[HSE06] triclinic CsVOBrCl3 [P1]: mixing energy relative to CsVOCl4 and CsVOBr4 in the C2 structure = 1.718 meV per atom